Calculated properties

crystal & symmetry & method & remark & result \\
\hline
Ce2SnS5 & Pbam & LDA & - & unit cell volume 324.1 Å³; number of formula units Z 2 \\
Cu$_{2}$CdGeTe$_{2}$Se$_{2}$ & C2, no. 5 & r²SCAN+rVV10 & - & unit cell volume 405.9 Å³; number of atoms in the cell 16 \\
hafnium gallium tin carbide (Hf$_{10}$Ga$_{3}$Sn$_{2}$C$_{6}$) & P$\bar{6}$m2, no. 187 & r2SCAN & - & unit cell volume (21 atoms) 340.6 Å³ \\
HoAu$_{2}$ intermetallic & I4/mmm, no. 139 & SCAN & - & unit cell volume (Z = 2) 119.6 Å³ \\
barium copper oxide (BaCuO$_{4}$) & P$\bar{1}$, no. 2 & PBEsol & - & unit cell volume 169.6 Å³; number of atoms in the cell 12; volume per atom 14.13 Å³ \\
PrCuGe2 & Cmcm & r2SCAN & - & unit cell volume (Z = 4) 312.8 Å³ \\
Ir$_{3}$TiAl$_{4}$ intermetallic & P2/m, no. 10 & PBEsol & doubtful: it relaxed to a cell whose proportions differ from the given one's by over 8% & unit cell volume 112.2 Å³; number of formula units Z 1 \\
SmNiBi & F-43m & PBEsol & - & unit cell volume (Z = 4) 270.5 Å³ \\
Ir$_{3}$Pt$_{4}$ intermetallic & Imm2, no. 44 & PBEsol & - & unit cell volume 204.5 Å³; number of formula units Z 2 \\
osmium beryllium silicide (OsBeSi) & P3$_{1}$12, no. 151 & r2SCAN & - & unit cell volume 102.0 Å³; number of atoms in the cell 9 \\
chromium iron ruthenium nitride (Cr$_{2}$FeRuN) & P4/mmm, no. 123 & PBEsol & - & unit cell volume (5 atoms) 51.92 Å³ \\
lanthanum hafnium tantalum nitride (La$_{2}$Hf$_{2}$Ta$_{2}$N$_{5}$) & R$\bar{3}$m, no. 166 & r2SCAN & - & unit cell volume (hexagonal axes) 463.0 Å³; number of atoms in the cell 33 \\
cadmium tin sulfide (CdSnS$_{2}$) & P4mm, no. 99 & rev-vdW-DF2 & - & unit cell volume (4 atoms) 97.78 Å³ \\
copper chromium tantalum sulfide (Cu$_{2}$Cr$_{3}$TaS$_{8}$) & R$\bar{3}$m, no. 166 & HSE06 & not the ground state & unit cell volume (hexagonal axes, Z = 3) 746.6 Å³; volume per atom 17.78 Å³ \\
C5H8Cu2N4 & Pna21 & r²SCAN+rVV10 & - & unit cell volume (76 atoms) 772.9 Å³ \\
NaClO4 & I-4 & PBE & - & unit cell volume 232.6 Å³; number of formula units Z 2 \\
Zn$_{6}$TeSe$_{5}$ & C2, no. 5 & r2SCAN & - & unit cell volume 515.4 Å³; number of atoms in the cell 24 \\
FeCoNiGa intermetallic & F$\bar{4}$3m, no. 216 & r2SCAN & - & unit cell volume (Z = 4) 187.8 Å³; volume per atom 11.74 Å³ \\
SmMn3FeSi & P6/mmm & PBE & - & unit cell volume (Z = 2) 181.0 Å³ \\
Pb$_{2}$CaNSb & P4/mmm, no. 123 & r2SCAN & - & unit cell volume (5 atoms) 124.1 Å³ \\
scandium titanium germanide (ScTiGe$_{4}$) & Amm2, no. 38 & r2SCAN & - & unit cell volume 206.3 Å³; number of formula units Z 2; volume per atom 17.19 Å³ \\
hafnium tantalum nitride (Hf$_{2}$Ta$_{3}$N$_{5}$) & R$\bar{3}$m, no. 166 & PBEsol & - & unit cell volume (hexagonal axes) 323.7 Å³; number of atoms in the cell 30 \\
Al3B2As5 & I-4m2 & r2SCAN & - & unit cell volume 379.5 Å³; number of formula units Z 2 \\
CrMoO$_{4}$F$_{4}$ & Amm2, no. 38 & r²SCAN+rVV10 & - & unit cell volume 250.6 Å³; number of atoms in the cell 20; volume per atom 12.53 Å³ \\